{"compound": "cubic CaPuF6", "space_group": "Fm-3m", "method": "r²SCAN", "saturation magnetization [T]": 0.27}
{"compound": "monoclinic Hg2PuO5", "space_group": "C2/c", "method": "r²SCAN", "saturation magnetization [T]": 0.19}
{"compound": "Ag3MnI2Cl6", "space_group": "C2/m", "method": "r2SCAN+U+rVV10", "saturation magnetization [T]": 0.11, "spin polarization at the Fermi level [%]": 25}
{"compound": "hexagonal GdPdHg", "space_group": "P-62m", "method": "r²SCAN", "saturation magnetization [T]": 1.33, "spin polarization at the Fermi level [%]": 13}